Computed values

r2SCAN predicts that In3CuMg6 (No. 11) has an EFG tensor eigenvalue Vzz for Cu of 1.09 ×10²¹ V/m², a η of the EFG at Cu of 0.96, a modulus of the copper nuclear quadrupole coupling e²Qq/h of 5.80 MHz and a highest zero-field quadrupole resonance frequency of the Cu nuclei of 3.32 MHz. r²SCAN+U+rVV10 gives MnKBr3 (No. 62) a calculated electronic band gap of 3.7 eV. PBEsol predicts that sodium hydrogen sulfide (NaHS) (No. 87) (+1.2% biaxial strain in the (001) plane) has an energy difference ΔE with respect to the unstrained lattice of 0.765 meV/atom and an average in-plane stress (tensile positive) of 0.593 GPa. r2SCAN predicts that In7P5Sb2 (R3m) has a lowest optical phonon frequency at Γ (imaginary shown as negative) of 23.89 cm-1, a mean phonon thermal conductivity κph at a temperature of 300 K of 13.01 W/(m·K), a κL (⊥ c, 300 K) of 14.52 W/(m·K), a κL,c(300 K) of 9.991 W/(m·K) and a mean phonon thermal conductivity κph at room temperature, excluding phonon-isotope scattering of 13.06 W/(m·K). r²SCAN with HSE06 band edges gives V_{O} in WCoLa3O6S3 (No. 176) (in the growth that favours it most) (remark: further charges may be stable) a formation energy at the VBM for charge state +2 of -1.21 eV. r2SCAN gives Zn3NiY (No. 11) a volume per atom of 17 Å³ per atom. r2SCAN gives lithium carbodiimide (Li2CN2) (No. 139) (at 600 K) a 50% quantile of the κL-weighted phonon frequency distribution for a 100 nm grain size of 132 cm-1. r2SCAN predicts that HfPd5Ag2 (I4/mmm) has a bulk modulus B of 158 GPa. HSE06 gives C6H8KNO4 (C2/c) a calculated 1L band gap of 4.15 eV. r²SCAN + SOC predicts that AlCuNi6 (No. 123) has a copper orbital moment m_orb for S ∥ c of 0.007 μ_B and an orbital moment per Cu atom (M ∥ a) of 0.004 μ_B. HSE06 + SOC gives conduction electrons in CdCu2O4 (No. 88) a maximum power factor divided by relaxation time at room temperature of 6.3 ×10¹⁰ W/(m K² s), a maximum power factor divided by relaxation time at 600 K of 16 ×10¹⁰ W/(m K² s) and a maximum power factor divided by relaxation time at 900 K of 25 ×10¹⁰ W/(m K² s). r²SCAN+D3(BJ) gives gamma-InSe (R3m) (-3% biaxial strain in the (0001) plane, other dimensions held) a calculated electronic band gap of 1.3 eV. In the lab, unstrained InSe (γ, R3m) shows a band gap of 1.25 eV (single crystal, 298 K, PL peak energy, exfoliated multilayer flake about 20 nm thick, photoluminescence). r²SCAN+rVV10 predicts that zirconium(IV) chloride (ZrCl4) (No. 13) has an EFG tensor eigenvalue Vzz for Zr of -3.55 ×10²¹ V/m², a η of the EFG at Zr of 0.31, a modulus of the zirconium nuclear quadrupole coupling e²Qq/h of 15.1 MHz and a highest zero-field quadrupole resonance frequency of the Zr nuclei of 4.45 MHz. r2SCAN gives HfNb3Mn4 (P4/mmm) a reflectivity at 450 nm of 63 %, a reflectivity at 550 nm of 62 %, a reflectivity at 633 nm of 60 % and a reflectivity at 650 nm of 60 %. HSE06 gives the Y_{Zr}-Ta_{Hf} associate in ordered Hf0.5Zr0.5O2 (No. 7) (an ordered alloy) (remark: some electrons of Ta_Hf–Y_Zr(-3) may be the host's own) an association energy for Ta_{Hf}^-2 + Y_{Zr}^-1 -> (Ta_{Hf}-Y_{Zr})^-3 (> 0 is attractive) of -0.04 eV. r2SCAN predicts that TlTiVO6 (P42nm) has an EFG tensor eigenvalue Vzz for Tl of -16.9 ×10²¹ V/m², a η of the EFG at Tl of 0.78, an EFG tensor eigenvalue Vzz for Ti of 0.91 ×10²¹ V/m², a η of the EFG at Ti of 0.32, a modulus of the titanium nuclear quadrupole coupling e²Qq/h of 5.44 MHz and a highest zero-field quadrupole resonance frequency of the Ti nuclei of 1.15 MHz. r²SCAN+U predicts that FeSbO2 (No. 166) has a largest local spin moment inside an integration sphere of 3.87 μ_B. r²SCAN+U gives Sr3NiNb2O9 (P-3m1) a convex hull distance ΔE_hull of 0.0 meV/atom and a D_calc of 5.64 g cm⁻³. r²SCAN+rVV10 gives C3H6N2O4 (No. 14) an average Bader volume of C of 7.1 Å^3, an average Bader volume of H of 5.5 Å^3, an average Bader volume of O of 14.5 Å^3 and an average Bader volume of N of 8.7 Å^3. r2SCAN gives NiP2 (Pnnm) a calculated electronic band gap of 0.0 eV. In the lab, NiP2 (C2/c) shows an optical gap of 0.73 eV (298 K). HSE06 predicts that Ni8Co2FeMn (No. 42) (remark: doubtful: the cell isn't fully relaxed) has a formation energy per atom of -0.2 eV atom⁻¹. r²SCAN+rVV10 predicts that a film of Ag2BaSnS4(001) [I222] on CdTe(110) [F-43m] has an ideal work of separation (W_sep) of 0.272 J m-2, a smallest cross-interface atomic separation of 2.72 Å and an interface dipole Δ of 0.0117 eV. r2SCAN predicts that AuAg2Mg2 (No. 12) has a single-crystal elastic constant C11 of 126 GPa, a single-crystal elastic constant C12 of 80.2 GPa, a single-crystal elastic constant C13 of 53.6 GPa, a single-crystal elastic constant C22 of 103 GPa, a single-crystal elastic constant C23 of 72.6 GPa and a single-crystal elastic constant C33 of 127 GPa. r2SCAN gives AlSr3N3 (No. 176) a net magnetization of 0.0 μB/atom. r2SCAN predicts that silver ditungstate (Ag2W2O7) (No. 2) has an avg. on-site spring constant k of Ag of 71 N/m, an avg. on-site spring constant k of W of 781 N/m and an avg. on-site spring constant k of O of 261 N/m. dielectric-dependent PBE0 predicts that the Ge/a-GaO1.09N0.27 interface (remark: a learned potential made the glass; this method failed its lab check) has a calculated gate dielectric bandgap of 3.631 eV. r²SCAN + SOC predicts that Fe2MnScC (No. 123) has a μ₀M_spin of 1.34 T. r2SCAN predicts that Y4N2SeS2 (C2/m) has an electron effective mass m* of 1.10 m0. HSE06 predicts that TiNb2Ru4Al (R-3m) has an electronic DOS in a window of about ±0.2 eV centered on the Fermi energy of 0.207 states/eV per atom, a G_Hill of 139.3 GPa, an E_VRH of 354.3 GPa, an elastic tensor component C11 of 443.2 GPa, an elastic tensor component C12 of 159.8 GPa and an elastic tensor component C13 of 173.9 GPa. r2SCAN gives Ti2SnP (R3m) a nearest-neighbour Ti–P distance of 2.40 Å and a nearest-neighbour Ti–Sn distance of 2.92 Å. r2SCAN predicts that Sn2Ca4F (No. 139) (remark: elastically unstable) has a D_calc of 3.60 g cm⁻³. r²SCAN + SOC predicts that Sc2CoNi (P4/mmm) has a cobalt orbital moment m_orb for S ∥ c of 0.043 μ_B, a nickel orbital moment m_orb for S ∥ c of 0.026 μ_B, an orbital moment per Co atom (M ∥ a) of 0.042 μ_B and an orbital moment per Ni atom (M ∥ a) of 0.020 μ_B.